Task: estimate the mBJ result for monoclinic Ba₂La₂O₅ (P2₁/c).
Answer: calculated E_gap 4.66 eV